First-principles data

Task: estimate the r2SCAN result for Pd$_{4}$Ca$_{3}$Si$_{2}$ (C2/m).
Answer: ρλ product along the least favorable axis 52.2 ×10⁻¹⁶ Ω m²

Q: What does r2SCAN give for EuSi2 (P6/mmm)?
A: The ρλ product along the least favorable axis is 32.8 ×10⁻¹⁶ Ω m².

Task: estimate the r2SCAN result for SnGa$_{3}$Rh$_{4}$ (I4/mmm).
Answer: ρλ product along the least favorable axis 16.1 ×10⁻¹⁶ Ω m²

Q: What does r2SCAN give for Y2RhCuAl4 (Amm2)?
A: The ρλ product along the least favorable axis is 39.1 ×10⁻¹⁶ Ω m².

Task: estimate the r2SCAN result for Cu$_{2}$Ni$_{5}$La$_{5}$ (C2/m).
Answer: ρλ product along the least favorable axis 29.7 ×10⁻¹⁶ Ω m²

Q: What does r2SCAN give for InPd$_{9}$Ti$_{2}$ (P4/mmm)?
A: The ρλ product along the least favorable axis is 43.5 ×10⁻¹⁶ Ω m².

Q: What does r2SCAN give for OsReV$_{6}$ (P4/mmm)?
A: The ρλ product along the least favorable axis is 7.96 ×10⁻¹⁶ Ω m².

Q: What does r2SCAN give for SrCu2P4 (I4/mmm)?
A: The ρλ product along the least favorable axis is 50.6 ×10⁻¹⁶ Ω m².

Q: What does r2SCAN give for SnIn$_{5}$Mg$_{6}$ (Immm)?
A: The ρλ product along the least favorable axis is 11.3 ×10⁻¹⁶ Ω m².

Q: What does r2SCAN give for PtPd$_{6}$Nb$_{2}$ (C2/m)?
A: The ρλ product along the least favorable axis is 24.9 ×10⁻¹⁶ Ω m².

Q: What does r2SCAN give for Ga$_{9}$Pt$_{4}$La$_{11}$ (Cmmm)?
A: The ρλ product along the least favorable axis is 84.4 ×10⁻¹⁶ Ω m².

Q: What does r2SCAN give for AlPdY (P2$_{1}$/m)?
A: The ρλ product along the least favorable axis is 51.9 ×10⁻¹⁶ Ω m².

Task: estimate the r2SCAN result for Ga$_{3}$V$_{4}$Ta (Immm).
Answer: ρλ product along the least favorable axis 23.9 ×10⁻¹⁶ Ω m²

Q: What does r2SCAN+rVV10 give for Bi$_{3}$GaBa$_{2}$ (Pmm2)?
A: The ρλ product along the least favorable axis is 32.5 ×10⁻¹⁶ Ω m².

Task: estimate the r2SCAN result for ZrNiAs (P63/mmc).
Answer: ρλ product along the least favorable axis 14.7 ×10⁻¹⁶ Ω m²

Q: What does r2SCAN give for CuPd$_{12}$Fe$_{6}$ (R$\bar{3}$)?
A: The ρλ product along the least favorable axis is 14.0 ×10⁻¹⁶ Ω m² and the transport spin polarization is 83 %.